Calculations on Ag2LiAsTeSe3 (space group P1) with DFT-PBEsol yield a unit cell volume (8 atoms) of 196.0 Å³. Calculations on In2AlSb2As (space group Imm2) with DFT-PBEsol yield a unit cell volume (12 atoms) of 363.5 Å³.